First-principles data

Crystal; Symmetry; Method; Remark; Result; measured
PbNa6O5; No. 107; r²SCAN; -; "ion-clamped dielectric constant 3.31; ionic permittivity 4.91; refractive index 1.82; linear birefringence 0.034; below-gap reflectance 0.085; electronic contribution to the polarizability 17.1 Å³ per formula unit"; -
InCu3BaS4; No. 40; HSE; -; "ion-clamped dielectric constant 6.21; refractive index 2.49; linear birefringence 0.010; below-gap reflectance 0.183; electronic contribution to the polarizability 28.8 Å³ per formula unit"; -
double perovskite CoSr2TeO6; -; HSE06, on the structure from r2SCAN+U; -; ion-clamped dielectric constant 3.78; -
ZnAuSCl; Pmc21; HSEsol; -; "ion-clamped dielectric constant 4.17; lowest optical phonon frequency ω_opt(Γ) 46 cm^-1; wavenumber of the highest vibrational mode at the Brillouin zone center with TO–LO splitting 396 cm^-1"; -
CuCr4VSe8; F-43m; HSE; -; "ion-clamped dielectric constant 12.4; refractive index 3.52; linear birefringence 0.000; below-gap reflectance 0.311; electronic contribution to the polarizability 54.9 Å³ per formula unit"; -
8H hexagonal MnBaO3; -; HSE; -; "ion-clamped dielectric constant 5.04; refractive index 2.25; linear birefringence 0.377; below-gap reflectance 0.147; electronic contribution to the polarizability 9.01 Å³ per formula unit"; -
IrSb2; P21/c; r²SCAN; -; "ion-clamped dielectric constant 21.1; ionic permittivity 8.34; refractive index 4.60; linear birefringence 0.266; below-gap reflectance 0.413; electronic contribution to the polarizability 13.9 Å³ per formula unit"; -
BiLa3O7; No. 63; HSE; -; "ion-clamped dielectric constant 4.26; refractive index 2.06; linear birefringence 0.032; below-gap reflectance 0.121; electronic contribution to the polarizability 21.5 Å³ per formula unit"; -
NaFe(SO4)2; C2/m; r2SCAN+U and HSE06; -; "ion-clamped dielectric constant 2.84; ionic permittivity 6.00; refractive index 1.69; linear birefringence 0.118; below-gap reflectance 0.065; electronic contribution to the polarizability 13.4 Å³ per formula unit"; -
natrochalcite-type Mo2Co2NaO10H3; -; r2SCAN+U and HSE06; has imaginary modes; "ion-clamped dielectric constant 3.38; refractive index 1.84; linear birefringence 0.108; below-gap reflectance 0.087; electronic contribution to the polarizability 21.4 Å³ per formula unit; highest LO frequency of the IR-active modes 3500 cm^-1"; -
Ge(SO4)2; R3; HSE; -; "ion-clamped dielectric constant 2.66; refractive index 1.63; linear birefringence 0.015; below-gap reflectance 0.057; electronic contribution to the polarizability 11.3 Å³ per formula unit"; -
orthorhombic Sb2Se3; -; r2SCAN and r2SCAN+rVV10; -; "ion-clamped dielectric constant 15.0; ionic permittivity 57.6; refractive index 3.88; linear birefringence 1.109; below-gap reflectance 0.348; electronic contribution to the polarizability 27.3 Å³ per formula unit"; electronic permittivity = 13.7 (Sb2S3 type, single crystal, in the basal plane, 300 K, infrared reflectivity), refractive index = 5.132 (at 633 nm, crystalline state, ellipsometry)
BaMnPF; P4/nmm; HSE; -; "ion-clamped dielectric constant 5.86; refractive index 2.42; linear birefringence 0.529; below-gap reflectance 0.173; electronic contribution to the polarizability 12.2 Å³ per formula unit"; -
MnLaSrN4; No. 11; r²SCAN; -; "ion-clamped dielectric constant 5.93; ionic permittivity 12.3; refractive index 2.43; linear birefringence 0.265; below-gap reflectance 0.174; electronic contribution to the polarizability 16.3 Å³ per formula unit"; -
monoclinic WY2O6; -; r2SCANh; -; "ion-clamped dielectric constant 4.28; lowest optical phonon frequency ω_opt(Γ) 79 cm^-1; wavenumber of the highest vibrational mode at the Brillouin zone center with TO–LO splitting 875 cm^-1"; -
InBiO3; No. 161; r2SCANh; -; "ion-clamped dielectric constant 4.98; lowest optical phonon frequency ω_opt(Γ) 81 cm^-1; wavenumber of the highest vibrational mode at the Brillouin zone center with TO–LO splitting 639 cm^-1"; -
kiddcreekite WSnCu6S8; -; r²SCAN; -; "ion-clamped dielectric constant 7.34; ionic permittivity 1.01; refractive index 2.71; linear birefringence 0.000; below-gap reflectance 0.212; electronic contribution to the polarizability 51.1 Å³ per formula unit"; -
Zn3BeTe4; P-43m; HSE; -; "ion-clamped dielectric constant 7.21; refractive index 2.69; linear birefringence 0.000; below-gap reflectance 0.209; electronic contribution to the polarizability 34.3 Å³ per formula unit"; -
Mg2Si5O12; No. 13; r²SCAN; -; "ion-clamped dielectric constant 2.57; lowest optical phonon frequency ω_opt(Γ) 88 cm^-1; wavenumber of the highest vibrational mode at the Brillouin zone center with TO–LO splitting 1218 cm^-1"; -
SrHfB2O6; No. 148; HSE; -; "ion-clamped dielectric constant 3.00; lowest optical phonon frequency ω_opt(Γ) 111 cm^-1; wavenumber of the highest vibrational mode at the Brillouin zone center with TO–LO splitting 1421 cm^-1"; -
CuLaO3; No. 40; HSE; -; "ion-clamped dielectric constant 5.08; refractive index 2.25; linear birefringence 0.515; below-gap reflectance 0.148; electronic contribution to the polarizability 9.56 Å³ per formula unit"; -
AlScBa2O5; No. 8; HSE; -; "ion-clamped dielectric constant 3.50; refractive index 1.87; linear birefringence 0.019; below-gap reflectance 0.092; electronic contribution to the polarizability 15.2 Å³ per formula unit"; -
Mg2CdZn2Se5; Imm2; HSE; -; "ion-clamped dielectric constant 5.26; refractive index 2.29; linear birefringence 0.017; below-gap reflectance 0.154; electronic contribution to the polarizability 35.0 Å³ per formula unit"; -
GaInNiF6; No. 149; HSE; -; "ion-clamped dielectric constant 2.49; refractive index 1.58; linear birefringence 0.001; below-gap reflectance 0.050; electronic contribution to the polarizability 11.2 Å³ per formula unit"; -
ZrO6S; No. 62; r²SCAN; has imaginary modes; "ion-clamped dielectric constant 2.95; refractive index 1.72; linear birefringence 0.093; below-gap reflectance 0.070; electronic contribution to the polarizability 10.5 Å³ per formula unit; highest LO frequency of the IR-active modes 1278 cm^-1"; -
RuFeLaSrO6; No. 7; r2SCAN+U and HSE06; -; "ion-clamped dielectric constant 6.19; ionic permittivity 21.0; refractive index 2.49; linear birefringence 0.055; below-gap reflectance 0.182; electronic contribution to the polarizability 18.5 Å³ per formula unit"; -
CaS2O7; P-1; r²SCAN; -; "ion-clamped dielectric constant 2.10; ionic permittivity 2.28; refractive index 1.45; linear birefringence 0.029; below-gap reflectance 0.034; electronic contribution to the polarizability 10.8 Å³ per formula unit"; -
Au2AgPS4; No. 23; HSE; -; "ion-clamped dielectric constant 6.23; refractive index 2.50; linear birefringence 0.353; below-gap reflectance 0.183; electronic contribution to the polarizability 26.0 Å³ per formula unit"; -
TaScO4; No. 30; HSE; -; "ion-clamped dielectric constant 4.38; refractive index 2.09; linear birefringence 0.067; below-gap reflectance 0.125; electronic contribution to the polarizability 8.84 Å³ per formula unit"; -
TiZrSr2O6; No. 87; r²SCAN; has imaginary modes; "ion-clamped dielectric constant 4.84; ionic permittivity 69.7; refractive index 2.20; linear birefringence 0.014; below-gap reflectance 0.141; electronic contribution to the polarizability 17.3 Å³ per formula unit"; -
C24H20BRb; I-42m; r2SCAN and r2SCAN+rVV10; -; "ion-clamped dielectric constant 2.73; ionic permittivity 0.22; refractive index 1.65; linear birefringence 0.017; below-gap reflectance 0.060; electronic contribution to the polarizability 42.2 Å³ per formula unit"; -
Bi2Sb2Te3Se3; No. 160; r2SCAN and r2SCAN+rVV10; -; "ion-clamped dielectric constant 22.7; ionic permittivity 57.4; refractive index 4.76; linear birefringence 1.151; below-gap reflectance 0.426; electronic contribution to the polarizability 65.0 Å³ per formula unit"; -